## BaCuSb (P63/mmc), +1.5% biaxial strain in the (10-10) plane, other dimensions held
PBEsol results
energy relative to the unstrained cell: 4.218 meV/atom
mean in-plane stress, positive in tension: 1.618 GPa

## Ba3Sb2O8 (R-3m), +2.4% biaxial strain in the (0001) plane
PBEsol results
energy relative to the unstrained cell: 5.764 meV/atom
mean in-plane stress, positive in tension: 2.154 GPa

## chalcopyrite CdSnAs2, -0.75% biaxial strain in the (110) plane
PBEsol results
energy relative to the unstrained cell: 1.095 meV/atom
mean in-plane stress, positive in tension: -0.757 GPa

## AgAlS2 (Pna21), +3% uniaxial strain along [001], other dimensions held
PET-OMAD-S+D3(BJ) (machine-learned potential) results
energy relative to the unstrained cell: 6.771 meV/atom
uniaxial stress, positive in tension: 3.653 GPa

## Ti2CoCuAl4 (R-3m), +0.5% biaxial strain in the (11-20) plane
SevenNet-l3i5 (machine-learned potential) results
energy relative to the unstrained cell: 0.311 meV/atom
mean in-plane stress, positive in tension: 0.717 GPa

## Pd7Al (I4/mmm), +1.6% biaxial strain in the (001) plane
r2SCAN results
remark: doubtful
energy relative to the unstrained cell: 3.141 meV/atom

## MnNiV2O7 (C2), -3% uniaxial strain along [001]
MACE-MPA-0 (machine-learned potential) results
remark: not the ground state
energy relative to the unstrained cell: 3.693 meV/atom
uniaxial stress, positive in tension: -2.965 GPa

## In4AlP4Sb (Imm2), +1.5% biaxial strain in the (001) plane
LAK results
energy relative to the unstrained cell: 3.297 meV/atom
mean in-plane stress, positive in tension: 1.370 GPa

## YScInN3 (P3m1), -3% biaxial strain in the (0001) plane
PBEsol results
energy relative to the unstrained cell: 31.61 meV/atom
mean in-plane stress, positive in tension: -13.75 GPa

## InAl2As3 (Imm2), +2% uniaxial strain along [001]
GFN1-xTB (tight binding) results
energy relative to the unstrained cell: 0.990 meV/atom
uniaxial stress, positive in tension: 0.730 GPa

## LiZnCdGaSe4 (I-4), +2.25% biaxial strain in the (110) plane, other dimensions held
PET-OMat-S (machine-learned potential) results
energy relative to the unstrained cell: 7.538 meV/atom
mean in-plane stress, positive in tension: 2.016 GPa

## C14H12Cl6Si2 (P-1), +0.5% biaxial strain in the (001) plane
r2SCAN+D3(BJ) results
energy relative to the unstrained cell: -0.013 meV/atom
mean in-plane stress, positive in tension: 0.083 GPa